Calculated properties

Calculations on Ba2NbZrO6 (P4/mmm) with MACE-MPA-0 (machine-learned potential) yield a cell volume (10 atoms) of 148.7 Å³.
With r²SCAN+U+rVV10, we obtain for cubic Tl5FeCl8 (No. 216) a cell volume of 1934 Å³ and a number of formula units Z of 4.
With DFT (r2SCAN), we obtain for monoclinic IrBi2 (No. 14) a cell volume (Z = 4) of 300.6 Å³ and a volume per atom of 25.05 Å³.
With DFT (r2SCAN), we obtain for V6AlGa (Pm-3) a cell volume of 108.3 Å³, a number of formula units Z of 1 and a volume per atom of 13.54 Å³.
Calculations on Nb5Si3 (I4/mcm) with DFT (r2SCAN) yield a cell volume (Z = 4) of 515.5 Å³ and a volume per atom of 16.11 Å³.
With BEEF-vdW, we obtain for tetragonal NiAu4Ag (No. 123) a cell volume of 103.8 Å³ and a number of formula units Z of 1.
With r²SCAN+rVV10, we obtain for hexagonal KLaHf2Au4Ga4 (No. 187) a cell volume of 258.4 Å³ and a number of formula units Z of 1.
With DFT (PBE), we obtain for hexagonal TiMoCS (No. 187) a cell volume of 101.6 Å³ and a number of atoms in the cell of 8.
Calculations on trigonal Co3Ag2Ni3 (No. 156) with r²SCAN+rVV10 yield a cell volume (8 atoms) of 97.88 Å³ and a volume per atom of 12.24 Å³.
With WC, we obtain for tetragonal CaLa4N4 (No. 87) a cell volume (18 atoms) of 357.9 Å³.
Calculations on cubic VPd12 (No. 204) with DFT (r2SCAN) yield a cell volume of 395.2 Å³ and a number of atoms in the cell of 26.
With DFT (PBEsol), we obtain for monoclinic MgCd3SeSTe2 (No. 8) a cell volume of 473.6 Å³ and a number of atoms in the cell of 16.
Calculations on trigonal NiCu2 (No. 164) with DFT (PBEsol) yield a cell volume of 32.98 Å³ and a number of formula units Z of 1.
Calculations on cubic ScBe2B12 (No. 225) with DFT (r2SCAN) yield a cell volume (60 atoms) of 427.2 Å³.
With DFT (LDA), we obtain for hexagonal ZrGa2 (No. 191) a cell volume (Z = 1) of 50.55 Å³.
With HSEsol, we obtain for cubic K2NaSb (No. 216) a cell volume of 515.4 Å³ and a number of formula units Z of 4.